Simulation summary

compound  symmetry  functional  figure of merit zT at 600 K and optimal hole doping, with κ$_l$ scaled from its 300 K value
Cd$_4$BeTe$_5$  I$\bar{4}$  derived from AMSET without the carriers' screening of phonons (r2SCAN's bands fitted to HSE06's, with spin-orbit coupling), and from the phonons' Boltzmann equation (r2SCAN+rVV10)  0.356